According to r²SCAN+rVV10 with HSE06 band edges, a film of rhombohedral AgScO2(0001) on hexagonal MoTe2(0001) has a valence-band edge of AgScO2 above that of MoTe2 of 0.471 eV and a conduction-band edge of AgScO2 above that of MoTe2 of 2.78 eV. According to r²SCAN+rVV10 with HSE06 band edges, a film of trigonal La2O2S(0001) on paraelectric BaAl2O4(0001) has a valence-band edge of La2O2S above that of BaAl2O4 of 1.35 eV and a conduction-band edge of La2O2S above that of BaAl2O4 of -0.206 eV. At the r²SCAN+rVV10 with HSE06 band edges level, Pna21 BiInO3(100) on Cmce KO(110) shows a valence-band edge of BiInO3 above that of KO of -0.83 eV. According to hybrid DFT (HSE06), a film of tetragonal CdZnTe2(001) [zincblende (100)] on zinc-blende ZnTe(100), fit 2 (remark: not checked against measurements) has a valence-band edge of CdZnTe2 above that of ZnTe of -0.03 eV and a conduction-band edge of CdZnTe2 above that of ZnTe of -0.53 eV. At the r²SCAN+rVV10 with dielectric-dependent hybrid r²SCAN band edges level, a film of tetragonal ZnSnAs2(101) on tetragonal CdGeAs2(101), fit 2 (remark: not checked against measurements) shows a valence-band edge of ZnSnAs2 above that of CdGeAs2 of 0.05 eV and a conduction-band edge of ZnSnAs2 above that of CdGeAs2 of 0.22 eV. According to r²SCAN+rVV10 with HSE06 band edges, a film of orthorhombic ThSe2(001) on orthorhombic In4Te3(100) has a valence-band edge of ThSe2 above that of In4Te3 of -0.549 eV and a conduction-band edge of ThSe2 above that of In4Te3 of 0.0357 eV. At the r²SCAN+rVV10 with HSE06 band edges level, a film of tetragonal MgF2(101) on orthorhombic MgB4(001) shows a valence-band edge of MgF2 above that of MgB4 of -7.11 eV and a conduction-band edge of MgF2 above that of MgB4 of 1.85 eV. According to r²SCAN+rVV10 with HSE06 band edges, a film of orthorhombic LaAsTe(001) on cubic NaCl(110) has a valence-band edge of LaAsTe above that of NaCl of 4.20 eV and a conduction-band edge of LaAsTe above that of NaCl of -2.03 eV.